Computed values

Q: What does r²SCAN and r²SCAN+rVV10 give for Sn3GeSe4 (space group Pm)?
A: The highest linear electro-optical (Pockels) coefficient is 3.68 pm/V, the (n³r)_max is 203 pm/V and the maximum electro-optic figure of merit n³r/ε (ε along the field) is 7.25 pm/V.

Task: estimate the r²SCAN and r²SCAN+rVV10 result for dicesium trisulfide (Cs2S3) (space group #36).
Answer: highest linear electro-optical (Pockels) coefficient 9.13 pm/V, (n³r)_max 64.0 pm/V and maximum electro-optic figure of merit n³r/ε (ε along the field) 9.86 pm/V

Task: estimate the DFT-r2SCAN result for ordered Ge0.25Si0.75O2 (space group #154).
Answer: highest linear electro-optical (Pockels) coefficient 0.50 pm/V, (n³r)_max 1.96 pm/V and maximum electro-optic figure of merit n³r/ε (ε along the field) 0.41 pm/V

Q: What does r²SCAN and r²SCAN+rVV10 give for CsTmSiS4 (space group P212121)?
A: The highest linear electro-optical (Pockels) coefficient is 0.70 pm/V, the (n³r)_max is 6.12 pm/V and the maximum electro-optic figure of merit n³r/ε (ε along the field) is 0.64 pm/V.

Task: estimate the r²SCAN and r²SCAN+rVV10 result for ordered InAs0.25P0.75 (space group #215).
Answer: highest linear electro-optical (Pockels) coefficient 3.06 pm/V, (n³r)_max 100 pm/V, maximum electro-optic figure of merit n³r/ε (ε along the field) 7.64 pm/V and optical refractive index 3.202

Q: What does DFT-r2SCAN give for Al3O3(PO4) (space group #160)?
A: The highest linear electro-optical (Pockels) coefficient is 1.31 pm/V, the (n³r)_max is 6.07 pm/V and the maximum electro-optic figure of merit n³r/ε (ε along the field) is 0.86 pm/V.

Task: estimate the r²SCAN and r²SCAN+rVV10 result for wurtzite aluminium antimonide.
Answer: highest linear electro-optical (Pockels) coefficient 2.01 pm/V, (n³r)_max 66.3 pm/V and maximum electro-optic figure of merit n³r/ε (ε along the field) 5.66 pm/V

Q: What does DFT-r2SCAN give for In7RhGeO8 (space group #216)?
A: The highest linear electro-optical (Pockels) coefficient is 5.94 pm/V, the (n³r)_max is 104 pm/V, the maximum electro-optic figure of merit n³r/ε (ε along the field) is 6.28 pm/V and the optical refractive index is 2.593.

Task: estimate the DFT-r2SCAN result for SrCaZn2F8 (space group #82).
Answer: highest linear electro-optical (Pockels) coefficient 0.25 pm/V, (n³r)_max 0.85 pm/V and maximum electro-optic figure of merit n³r/ε (ε along the field) 0.09 pm/V

Task: estimate the r²SCAN and r²SCAN+rVV10 result for CaGeSe2 (space group #6).
Answer: highest linear electro-optical (Pockels) coefficient 71.8 pm/V, (n³r)_max 2868 pm/V and maximum electro-optic figure of merit n³r/ε (ε along the field) 70.2 pm/V